Computed values

| Compound | Symmetry | Method | Result |
|---|---|---|---|
| CsK2AlAs2 | Ibam | r2SCAN+rVV10 | electrons per atom (filled shells, Cs 5p) 5.9; band centre from the valence band top (filled shells, Cs 5p) -10.02 eV; electrons per atom (filled shells, K 3p) 6.0; band centre from the valence band top (filled shells, K 3p) -14.79 eV; electrons per atom (filled shells, Al 3p) 1.9; electrons per atom (filled shells, As 4s) 1.6 |
| KHTeOF₄ | P2₁ | DFT-r2SCAN | electrons per atom (filled shells, Te 5p) 1.6; band centre from the valence band top (filled shells, Te 5p) -4.18 eV; electrons per atom (filled shells, O 2p) 5.0; band centre from the valence band top (filled shells, O 2p) -2.54 eV; electrons per atom (filled shells, F 2p) 5.6; band centre from the valence band top (filled shells, F 2p) -2.78 eV |
| Ag2TeSe4 | Pbam | r2SCAN+rVV10 | electrons per atom (filled shells, Se 4p) 4.4; band centre from the Fermi level (filled shells, Se 4p) -3.38 eV |
| La₃Pd₂Pt₂Ge₄ | Immm | DFT-r2SCAN | electrons per atom (filled shells, Pt 5d) 9.0; band centre from the Fermi level (filled shells, Pt 5d) -3.52 eV; electrons per atom (filled shells, Ge 4s) 1.4; band centre from the Fermi level (filled shells, Ge 4s) -8.88 eV; electrons per atom (filled shells, Ge 4p) 2.9; band centre from the Fermi level (filled shells, Ge 4p) -2.94 eV |
| Zr₄CON₂ | P2/m | DFT-r2SCAN | electrons per atom (filled shells, Zr 4d) 2.6; band centre from the Fermi level (filled shells, Zr 4d) -4.12 eV; electrons per atom (filled shells, C 2p) 3.3; band centre from the Fermi level (filled shells, C 2p) -3.82 eV; electrons per atom (filled shells, O 2p) 5.0; band centre from the Fermi level (filled shells, O 2p) -6.90 eV |
| NbPdAl2 | P4/mmm | DFT-r2SCAN | electrons per atom (filled shells, Nb 4d) 4.4; band centre from the Fermi level (filled shells, Nb 4d) -2.24 eV; electrons per atom (filled shells, Pd 4d) 9.4; band centre from the Fermi level (filled shells, Pd 4d) -4.20 eV; electrons per atom (filled shells, Al 3p) 2.2; band centre from the Fermi level (filled shells, Al 3p) -3.85 eV |
| C₈H₁₀K₂O₁₀ | P2₁/c | r2SCAN+rVV10 | electrons per atom (filled shells, K 3p) 6.0; band centre from the valence band top (filled shells, K 3p) -10.72 eV; electrons per atom (filled shells, H 1s) 0.5; band centre from the valence band top (filled shells, H 1s) -5.85 eV; electrons per atom (filled shells, C 2p) 2.3; band centre from the valence band top (filled shells, C 2p) -4.80 eV |
| Tl₃ScCr₂Se₆ | C2/m | DFT-r2SCAN | electrons per atom (filled shells, Tl 6s) 1.8; band centre from the Fermi level (filled shells, Tl 6s) -5.56 eV; electrons per atom (filled shells, Tl 6p) 1.0; electrons per atom (filled shells, Sc 3d) 1.6; electrons per atom (filled shells, Cr 3d) 4.7; band centre from the Fermi level (filled shells, Cr 3d) -2.68 eV |
| K₂(ClF₄)(HF₂) | P-1 | DFT-r2SCAN | electrons per atom (filled shells, F 2p) 5.5; band centre from the valence band top (filled shells, F 2p) -2.10 eV |
| Sr₂AlIrO₆ | Fm-3m | DFT-r2SCAN | electrons per atom (filled shells, Al 3p) 0.6; band centre from the Fermi level (filled shells, Al 3p) -5.83 eV; electrons per atom (filled shells, Ir 5d) 6.4; band centre from the Fermi level (filled shells, Ir 5d) -4.73 eV; electrons per atom (filled shells, O 2p) 5.1; band centre from the Fermi level (filled shells, O 2p) -3.85 eV |
| SrZn₂GaSi | Imm2 | DFT-r2SCAN | electrons per atom (filled shells, Si 3p) 3.6; band centre from the Fermi level (filled shells, Si 3p) -3.04 eV |
| Pd₄Cu₃As | I4/mmm | DFT-r2SCAN | electrons per atom (filled shells, Pd 4d) 9.4; band centre from the Fermi level (filled shells, Pd 4d) -3.25 eV; electrons per atom (filled shells, Cu 3d) 9.8; band centre from the Fermi level (filled shells, Cu 3d) -2.40 eV; electrons per atom (filled shells, As 4s) 1.7; band centre from the Fermi level (filled shells, As 4s) -12.01 eV |